| Formula | Symmetry | System | Theory | Cubic anharmonicity of the forces at classical thermal amplitudes as a percentage of the harmonic term | Percentage share of four-phonon interactions in the scattering of heat-conducting phonons | Percentage of κ$_{lat}$ carried by phonon coherences |
|---|---|---|---|---|---|---|
| LiBeBO$_{3}$ | P-1 | calculated at 300 K | r2SCAN meta-GGA | 14 | 9 | 2 |